Formula; Space group; Theory; Result
ordered Ga0.5In0.5P; P-4m2, #115; PBEsol; "frequency of the lowest Γ-point optical mode (negative values denote imaginary frequencies) 57.56 cm^-1; direction-averaged lattice contribution to the thermal conductivity at room temperature 32.73 W/(m K); in-plane (⊥ c) lattice thermal conductivity at room temperature 37.07 W/(m K); phonon thermal conductivity along the c-axis at room temperature 24.04 W/(m K); isotopically pure lattice thermal conductivity κ_pure at room temperature, averaged over x, y and z 33.64 W/(m K)"
CdHgSeTe; P3m1, #156; PET-OMAD-S (machine-learned potential); frequency of the lowest Γ-point optical mode (negative values denote imaginary frequencies) 21.90 cm^-1